Computed values

r2SCAN meta-GGA predicts that Sr<sub>2</sub>Au<sub>4</sub>Sn<sub>3</sub>Sb (P-4m2, no. 115) has an absolute value of the nuclear quadrupole coupling constant of antimony of 165 MHz and a highest zero-field quadrupole resonance frequency of the Sb nuclei of 49.4 MHz.
r2SCAN meta-GGA gives LaRuGa (Pnma, no. 62) an absolute value of the nuclear quadrupole coupling constant of ruthenium of 82.5 MHz, a highest zero-field quadrupole resonance frequency of the Ru nuclei of 24.2 MHz, a V<sub>zz</sub> at the Ga nucleus of 4.54 ×10²¹ V/m², a Ga quadrupolar asymmetry parameter η<sub>Q</sub> of 0.81, an absolute value of the nuclear quadrupole coupling constant of gallium of 18.8 MHz and a highest zero-field quadrupole resonance frequency of the Ga nuclei of 10.4 MHz.
r2SCAN+U predicts that RbNaNpBr6 (P-31c) has an absolute value of the nuclear quadrupole coupling constant of sodium of 0.256 MHz, a highest zero-field quadrupole resonance frequency of the Na nuclei of 0.128 MHz, a V<sub>zz</sub> at the Br nucleus of 11.6 ×10²¹ V/m², a Br quadrupolar asymmetry parameter η<sub>Q</sub> of 0.40, an absolute value of the nuclear quadrupole coupling constant of bromine of 86.8 MHz and a highest zero-field quadrupole resonance frequency of the Br nuclei of 44.5 MHz.
r2SCAN+U predicts that SrCeO<sub>2</sub>I (Cmcm, no. 63) has an absolute value of the nuclear quadrupole coupling constant of oxygen of 0.615 MHz, a highest zero-field quadrupole resonance frequency of the O nuclei of 0.183 MHz, a V<sub>zz</sub> at the I nucleus of -2.45 ×10²¹ V/m², an I quadrupolar asymmetry parameter η<sub>Q</sub> of 0.12, an absolute value of the nuclear quadrupole coupling constant of iodine of 40.7 MHz and a highest zero-field quadrupole resonance frequency of the I nuclei of 12.2 MHz.
r2SCAN meta-GGA predicts that NaBeVO<sub>4</sub> (I-4, no. 82) has an absolute value of the nuclear quadrupole coupling constant of beryllium of 0.025 MHz, a highest zero-field quadrupole resonance frequency of the Be nuclei of 0.013 MHz, a V<sub>zz</sub> at the V nucleus of 0.69 ×10²¹ V/m², a V quadrupolar asymmetry parameter η<sub>Q</sub> of 0.00, an absolute value of the nuclear quadrupole coupling constant of vanadium of 0.863 MHz and a highest zero-field quadrupole resonance frequency of the V nuclei of 0.185 MHz.
r2SCAN meta-GGA predicts that Cs<sub>2</sub>NaCoH<sub>6</sub> (P-3m1, no. 164) has an absolute value of the nuclear quadrupole coupling constant of sodium of 9.38 MHz, a highest zero-field quadrupole resonance frequency of the Na nuclei of 4.69 MHz, a V<sub>zz</sub> at the Co nucleus of 0.84 ×10²¹ V/m², a Co quadrupolar asymmetry parameter η<sub>Q</sub> of 0.00, an absolute value of the nuclear quadrupole coupling constant of cobalt of 8.50 MHz and a highest zero-field quadrupole resonance frequency of the Co nuclei of 1.82 MHz.
r2SCAN meta-GGA predicts that HfZrTiPd<sub>4</sub>As<sub>4</sub> (Pm, no. 6) has an absolute value of the nuclear quadrupole coupling constant of zirconium of 18.4 MHz, a highest zero-field quadrupole resonance frequency of the Zr nuclei of 5.03 MHz, a V<sub>zz</sub> at the Ti nucleus of -1.39 ×10²¹ V/m², a Ti quadrupolar asymmetry parameter η<sub>Q</sub> of 0.41, an absolute value of the nuclear quadrupole coupling constant of titanium of 8.30 MHz and a highest zero-field quadrupole resonance frequency of the Ti nuclei of 1.75 MHz.
r2SCAN meta-GGA predicts that ordered LaRh<sub>2</sub>In<sub>0.5</sub>Ga<sub>1.5</sub> (P-4m2, no. 115) has an absolute value of the nuclear quadrupole coupling constant of indium of 62.8 MHz and a highest zero-field quadrupole resonance frequency of the In nuclei of 10.5 MHz.